Calculated properties

Q: What does DFT (r2SCAN) give for tetragonal CaRu2P2 (I4/mmm, tetragonal)?
A: The Bader partial charge averaged over Ca sites is 1.42 e, the Bader partial charge averaged over Ru sites is -0.24 e and the Bader partial charge averaged over P sites is -0.47 e.

Q: What does DFT (r2SCAN) give for monoclinic BiCrS2 (P2/c, monoclinic)?
A: The Bader partial charge averaged over Bi sites is 0.49 e, the Bader partial charge averaged over Cr sites is 1.42 e and the Bader partial charge averaged over S sites is -0.95 e.

Q: What does r²SCAN+U give for monoclinic Na3Mn2PuO6 (C2/m, monoclinic)?
A: The Bader partial charge averaged over Na sites is 0.87 e, the Bader partial charge averaged over Mn sites is 1.48 e, the Bader partial charge averaged over Pu sites is 2.50 e and the Bader partial charge averaged over O sites is -1.34 e.

Q: What does DFT (r2SCAN) give for monoclinic CaIrVO6 (C2/c, monoclinic)?
A: The Bader partial charge averaged over Ca sites is 1.67 e, the Bader partial charge averaged over Ir sites is 2.05 e, the Bader partial charge averaged over V sites is 2.29 e and the Bader partial charge averaged over O sites is -1.00 e.

Q: What does DFT (r2SCAN) give for orthorhombic Ca2Sb2O5 (Pnma, orthorhombic)?
A: The Bader partial charge averaged over Ca sites is 1.63 e, the Bader partial charge averaged over Sb sites is 1.79 e and the Bader partial charge averaged over O sites is -1.37 e.

Q: What does DFT (r2SCAN) give for TbSF (P4/nmm)?
A: The Bader partial charge averaged over Tb sites is 2.11 e, the Bader partial charge averaged over S sites is -1.27 e and the Bader partial charge averaged over F sites is -0.84 e.

Task: estimate the DFT (r2SCAN) result for YPdIn2 (Cmcm).
Answer: Bader partial charge averaged over Y sites 1.66 e, Bader partial charge averaged over Pd sites -1.25 e and Bader partial charge averaged over In sites -0.20 e

Task: estimate the DFT (r2SCAN) result for rhombohedral Mg2Ni3In2 (R3m, rhombohedral).
Answer: Bader partial charge averaged over Mg sites 1.57 e, Bader partial charge averaged over Ni sites -0.95 e and Bader partial charge averaged over In sites -0.15 e

Q: What does r²SCAN+U give for trigonal TlCr(SO4)2 (P-3, trigonal)?
A: The Bader partial charge averaged over Tl sites is 0.89 e, the Bader partial charge averaged over Cr sites is 2.02 e, the Bader partial charge averaged over S sites is 4.10 e and the Bader partial charge averaged over O sites is -1.39 e.

Q: What does DFT (r2SCAN) give for HfCoZn (Cmcm)?
A: The Bader partial charge averaged over Hf sites is 1.48 e, the Bader partial charge averaged over Co sites is -1.24 e and the Bader partial charge averaged over Zn sites is -0.24 e.

Q: What does r²SCAN+rVV10 give for Ba2Cu2PaSe5 (C2/m)?
A: The Bader partial charge averaged over Ba sites is 1.44 e, the Bader partial charge averaged over Cu sites is 0.33 e, the Bader partial charge averaged over Pa sites is 2.04 e and the Bader partial charge averaged over Se sites is -1.12 e.

Task: estimate the DFT (r2SCAN) result for monoclinic Co2Rh2Pt (C2/m, monoclinic).
Answer: Bader partial charge averaged over Co sites 0.45 e, Bader partial charge averaged over Rh sites -0.16 e and Bader partial charge averaged over Pt sites -0.58 e

Task: estimate the DFT (r2SCAN) result for Hf2MoNi (P4/mmm).
Answer: Bader partial charge averaged over Hf sites 1.21 e, Bader partial charge averaged over Mo sites -1.14 e and Bader partial charge averaged over Ni sites -1.27 e

Task: estimate the DFT (r2SCAN) result for LaPdAgSi2 (I-4m2).
Answer: Bader partial charge averaged over La sites 1.57 e, Bader partial charge averaged over Pd sites -0.71 e, Bader partial charge averaged over Ag sites -0.38 e and Bader partial charge averaged over Si sites -0.24 e

Task: estimate the DFT (r2SCAN) result for tetragonal Sr2RhZn5 (I4mm, tetragonal).
Answer: Bader partial charge averaged over Sr sites 1.34 e, Bader partial charge averaged over Rh sites -1.23 e and Bader partial charge averaged over Zn sites -0.29 e

Q: What does r²SCAN+rVV10 give for C24H22I6S6 (P-1)?
A: The Bader partial charge averaged over C sites is -0.11 e, the Bader partial charge averaged over H sites is 0.07 e, the Bader partial charge averaged over S sites is 0.42 e and the Bader partial charge averaged over I sites is -0.23 e.